Calculated properties

Task: estimate the PBEsol result for MoTc2Ga (Fm-3m, #225).
Answer: total spin moment 0.00 μB/formula unit